Compound; Symmetry; Case; Functional; Result; expt.
La2LiTe4; #11; -; r2SCAN+rVV10; "mean Bader basin volume (Li) 3.5 Å³; mean Bader basin volume (La) 23.4 Å³; mean Bader basin volume (Te) 41.2 Å³"; -
MoV2P3; #155; -; PBEsol; bulk modulus 204 GPa; -
ScGa2AlN4; Pm; +6.75% shear strain between [100] and [010]; r2SCAN; mean electron effective mass 0.28 m_e; -
HoTl(100) on top of PdSe(001); -; -; r2SCAN+rVV10; "shortest distance across 2.57 Å; interface dipole -1.59 eV"; -
Ti2CCl2; #166; -; r2SCAN+rVV10; "nearest neighbours (Ti–C) 2.15 Å; nearest neighbours (Ti–Cl) 2.50 Å"; -
C7H6N4NiS2; #14; -; r2SCAN+rVV10 shifted to the HSE06 gap; "refractive index at 589 nm (nearly perpendicular to the bc plane) 1.77; refractive index at 589 nm (at 4° from c) 1.85; refractive index at 589 nm (along b) 2.03"; -
TiZr2O6(100) surface; #136; 7.1 Å film; r2SCAN; calculated smallest direct gap 3.157 eV; -
Zn2SnO4; P4122; -; r2SCAN; "density 6.42 g/cm³; energy above competing phases 8 meV/atom; cohesive energy 4.24 eV/atom"; Zn2SnO4 (spinel, Fd-3m): density = 6.393 g/cm³ (X-ray density)